{"formula": "YAgGa₂", "sg": "Pnma", "xc": "r2SCAN meta-GGA", "volume of the conventional unit cell (16 atoms) [Å³]": 305.6}
{"formula": "K2ThI6", "sg": "P-31m", "xc": "r2SCAN+D3(BJ)", "volume of the unit cell (Z = 1) [Å³]": 437.7}
{"formula": "antimony trifluoride", "sg": "Ama2", "xc": "rVV10", "unit cell volume [Å³]": 253.4, "number of atoms in the cell": 16}
{"formula": "molybdenum borocarbide", "sg": "Cmcm", "xc": "HSE06+D3", "unit cell volume [Å³]": 157.6, "number of formula units Z": 4, "volume per atom [Å³]": 9.850}
{"formula": "CsRbCdCa₂O₄", "sg": "Cm", "xc": "r2SCAN meta-GGA", "unit cell volume [Å³]": 359.3, "number of formula units Z": 2}
{"formula": "MgPbO₂", "sg": "P4mm", "xc": "rev-vdW-DF2", "volume of the conventional unit cell (Z = 3) [Å³]": 215.6}
{"formula": "In2GeSiO7", "sg": "Cm", "xc": "DFT-LDA", "conventional cell volume [Å³]": 267.1, "number of atoms in the cell": 22}
{"formula": "4H-SiC", "sg": "P63mc", "xc": "N12", "unit cell volume [Å³]": 79.98, "number of atoms in the cell": 8}
{"formula": "Sc₃SiS₂", "sg": "Immm", "xc": "DFT (PBEsol)", "cell volume V [Å³]": 215.6, "number of formula units Z": 2}
{"formula": "Y₃AlC", "sg": "Pm3̄m", "xc": "DFT (PBEsol)", "unit cell volume [Å³]": 113.2, "number of atoms in the cell": 5}
{"formula": "neodymium aluminate", "sg": "R3̄c", "xc": "r2SCAN+rVV10", "cell volume (hexagonal axes) [Å³]": 315.9, "number of formula units Z": 6}
{"formula": "MgScNO", "sg": "P4/mmm", "xc": "DFT-LDA", "volume of the unit cell [Å³]": 40.77, "number of atoms in the cell": 4}
{"formula": "K2RuF6", "sg": "C2/m", "xc": "r2SCAN+rVV10", "volume of the conventional unit cell [Å³]": 254.3, "number of atoms in the cell": 18}
{"formula": "YSn₂N₃", "sg": "I4/mmm", "xc": "DFT (PBEsol)", "unit cell volume (12 atoms) [Å³]": 170.4, "volume per atom [Å³]": 14.20}
{"formula": "lutetium oxyfluoride", "sg": "P4/nmm", "xc": "DFT (PBE)", "unit cell volume (Z = 2) [Å³]": 81.72, "volume per atom [Å³]": 13.62}
{"formula": "CaSb", "sg": "P6₃/mmc", "xc": "BLYP", "unit cell volume (4 atoms) [Å³]": 138.3}
{"formula": "VCuSi", "sg": "P4/nmm", "xc": "r2SCAN meta-GGA", "unit-cell volume (Z = 2) [Å³]": 75.12}
{"formula": "tetragonal thallium monoselenide", "xc": "r2SCAN+rVV10", "volume of the conventional unit cell (16 atoms) [Å³]": 452.3}
{"formula": "Rb₄Cd₃SnCl₁₂", "sg": "Im3̄m", "xc": "r2SCAN+rVV10", "unit cell volume (Z = 2) [Å³]": 1162}
{"formula": "ZnInGe₃", "sg": "Cm", "xc": "r2SCAN meta-GGA", "volume of the unit cell [Å³]": 208.0, "number of formula units Z": 2}
{"formula": "V₂Al", "sg": "Fmmm", "xc": "AM05", "cell volume V [Å³]": 164.5, "number of atoms in the cell": 12, "volume per atom [Å³]": 13.71}
{"formula": "cesium bismuth telluride", "sg": "C2/m", "xc": "revTPSS", "volume of the conventional unit cell (88 atoms) [Å³]": 3273}
{"formula": "BaMgSe₂O₆", "sg": "R3̄", "xc": "r2SCAN meta-GGA", "cell volume (hexagonal axes) [Å³]": 447.3, "number of atoms in the cell": 30}
{"formula": "Mo2ReAlB2", "sg": "I-4m2", "xc": "r2SCAN meta-GGA", "volume of the conventional unit cell (24 atoms) [Å³]": 278.4}